Computed values

crystal & space group & functional & result \\
\hline
TbRe2 & P63/mmc & r2SCAN meta-GGA & number of electrons in occupied 5d states per Tb atom 2.3; normalized first moment of the occupied Tb 5d projected density of states about E_F -2.38 eV; number of electrons in occupied 5d states per Re atom 5.9; normalized first moment of the occupied Re 5d projected density of states about E_F -2.74 eV \\
monoclinic C15H17N3O2 & P21 & r2SCAN+rVV10 & number of electrons in occupied 2p states per N atom 3.2; centroid of the occupied N 2p PDOS (E_VBM = 0) -5.71 eV \\
tetragonal Ta2Ir2In & P4/mbm & r2SCAN meta-GGA & number of electrons in occupied 5d states per Ta atom 3.9; normalized first moment of the occupied Ta 5d projected density of states about E_F -3.26 eV; number of electrons in occupied 5d states per Ir atom 7.9; normalized first moment of the occupied Ir 5d projected density of states about E_F -3.74 eV; number of electrons in occupied 5s states per In atom 1.1; normalized first moment of the occupied In 5s projected density of states about E_F -6.60 eV \\
orthorhombic SrZn2GaGe & Imm2 & r2SCAN meta-GGA & number of electrons in occupied 3d states per Zn atom 10; normalized first moment of the occupied Zn 3d projected density of states about E_F -7.64 eV; number of electrons in occupied 4s states per Ga atom 1.4; normalized first moment of the occupied Ga 4s projected density of states about E_F -6.42 eV; number of electrons in occupied 4p states per Ga atom 2.8; normalized first moment of the occupied Ga 4p projected density of states about E_F -3.43 eV \\
tetragonal LiZnPS4 & I-4 & r2SCAN meta-GGA & number of electrons in occupied 3d states per Zn atom 10; centroid of the occupied Zn 3d PDOS (E_VBM = 0) -6.09 eV; number of electrons in occupied 3p states per P atom 2.8; number of electrons in occupied 3p states per S atom 4.8; centroid of the occupied S 3p PDOS (E_VBM = 0) -2.27 eV \\
monoclinic BiTeSe4 & P2/m & r2SCAN+rVV10 & number of electrons in occupied 4p states per Se atom 4.4; normalized first moment of the occupied Se 4p projected density of states about E_F -2.34 eV \\
tetragonal BaPdZnSn2 & I-4m2 & r2SCAN meta-GGA & number of electrons in occupied 5s states per Sn atom 1.6; normalized first moment of the occupied Sn 5s projected density of states about E_F -7.41 eV; number of electrons in occupied 5p states per Sn atom 3.4; normalized first moment of the occupied Sn 5p projected density of states about E_F -2.46 eV \\
monoclinic La6BiSb2As3 & C2/m & r2SCAN+rVV10 & number of electrons in occupied 5d states per La atom 1.9; number of electrons in occupied 4f states per La atom 0.2; normalized first moment of the occupied La 4f projected density of states about E_F -1.21 eV; number of electrons in occupied 6s states per Bi atom 1.6; normalized first moment of the occupied Bi 6s projected density of states about E_F -9.98 eV; number of electrons in occupied 6p states per Bi atom 3.7 \\
orthorhombic Ti8CoGa2 & Immm & r2SCAN meta-GGA & number of electrons in occupied 3d states per Ti atom 2.9; normalized first moment of the occupied Ti 3d projected density of states about E_F -1.47 eV; number of electrons in occupied 3d states per Co atom 7.8; normalized first moment of the occupied Co 3d projected density of states about E_F -2.64 eV; number of electrons in occupied 4s states per Ga atom 1.2; normalized first moment of the occupied Ga 4s projected density of states about E_F -6.97 eV \\
tetragonal La2AgAu2 & P4/mbm & r2SCAN meta-GGA & number of electrons in occupied 5d states per La atom 2.3; normalized first moment of the occupied La 5d projected density of states about E_F -2.42 eV; number of electrons in occupied 4f states per La atom 0.2; normalized first moment of the occupied La 4f projected density of states about E_F -2.43 eV; number of electrons in occupied 4d states per Ag atom 9.8; normalized first moment of the occupied Ag 4d projected density of states about E_F -4.50 eV \\
orthorhombic Ba6PSe4 & Cmcm & r2SCAN+rVV10 & number of electrons in occupied 5p states per Ba atom 6.0; normalized first moment of the occupied Ba 5p projected density of states about E_F -14.37 eV; number of electrons in occupied 3p states per P atom 4.9; normalized first moment of the occupied P 3p projected density of states about E_F -1.83 eV; number of electrons in occupied 4p states per Se atom 5.5; normalized first moment of the occupied Se 4p projected density of states about E_F -3.42 eV \\
orthorhombic Nb3B3C & Cmcm & r2SCAN meta-GGA & number of electrons in occupied 4d states per Nb atom 4.1; normalized first moment of the occupied Nb 4d projected density of states about E_F -3.95 eV; number of electrons in occupied 2p states per B atom 2.4; number of electrons in occupied 2p states per C atom 3.2; normalized first moment of the occupied C 2p projected density of states about E_F -4.49 eV \\
SnMo5O8 & P21/c & r2SCAN+U & number of electrons in occupied 5s states per Sn atom 1.7; centroid of the occupied Sn 5s PDOS (E_VBM = 0) -4.40 eV; number of electrons in occupied 5p states per Sn atom 1.0; centroid of the occupied Sn 5p PDOS (E_VBM = 0) -3.79 eV; number of electrons in occupied 4d states per Mo atom 4.2; centroid of the occupied Mo 4d PDOS (E_VBM = 0) -3.35 eV \\
tetragonal FeNiPdPt & I-4m2 & r2SCAN meta-GGA & number of electrons in occupied 3d states per Fe atom 6.4; normalized first moment of the occupied Fe 3d projected density of states about E_F -3.74 eV; number of electrons in occupied 3d states per Ni atom 8.8; normalized first moment of the occupied Ni 3d projected density of states about E_F -1.90 eV; number of electrons in occupied 4d states per Pd atom 9.3; normalized first moment of the occupied Pd 4d projected density of states about E_F -3.53 eV \\
Hf4ZnC2As & P-6m2 & r2SCAN meta-GGA & number of electrons in occupied 5d states per Hf atom 3.0; number of electrons in occupied 3d states per Zn atom 9.9; normalized first moment of the occupied Zn 3d projected density of states about E_F -6.90 eV; number of electrons in occupied 2p states per C atom 3.4; normalized first moment of the occupied C 2p projected density of states about E_F -3.47 eV; number of electrons in occupied 4s states per As atom 1.5 \\
monoclinic V4Mo2Al3 & C2/m & r2SCAN meta-GGA & number of electrons in occupied 3d states per V atom 3.9; normalized first moment of the occupied V 3d projected density of states about E_F -1.47 eV; number of electrons in occupied 4d states per Mo atom 5.4; normalized first moment of the occupied Mo 4d projected density of states about E_F -2.25 eV; number of electrons in occupied 3p states per Al atom 2.3; normalized first moment of the occupied Al 3p projected density of states about E_F -2.98 eV \\